| compound | symmetry | system | functional | nearest-neighbor distance averaged over all atoms [Å] | z_max − z_min of the slab's atomic positions [Å] | minimum distance between any two atoms [Å] |
|---|---|---|---|---|---|---|
| (110) Ta2Nb2Ru surface | I4/mmm | 6.8 Å thick | r2SCAN meta-GGA | 2.687 | 4.682 | 2.596 |
| (11-20) MgZrSe2 surface | P63/mmc | 9.3 Å thick | r2SCAN meta-GGA | 2.625 | 8.172 | 2.557 |